Calculated properties

With r2SCAN meta-GGA, we obtain for Ag2 Ti1 (space group No. 129) a cell volume of 103.1 Å³, a number of atoms in the cell of 6 and a volume per atom of 17.19 Å³.
With HSE06 hybrid DFT, we obtain for O4 Pb1 Sr2 (space group No. 139) a conventional cell volume of 225.0 Å³ and a number of atoms in the cell of 14.